DFT results

trigonal Al2In2N3P (space group P3m1, No. 156) by GGA-PBEsol -> volume of the conventional unit cell 117.5 Å³, number of formula units Z 1, volume per atom 14.69 Å³
tetragonal GaPtSc2 (space group P4/mmm, No. 123) by MACE-MPA-0 (machine-learned potential) -> volume of the conventional unit cell 73.85 Å³, number of atoms in the cell 4